First-principles data

Compound; Space group; Functional; Result
hexagonal Ag6AuBi; P-6m2, #187; r²SCAN; "volume of the unit cell 150.7 Å³; number of atoms in the cell 8; volume per atom 18.84 Å³"
Ga4NP2Bi; Pmm2; r²SCAN; "conventional cell volume (8 atoms) 161.5 Å³; volume per atom 20.19 Å³"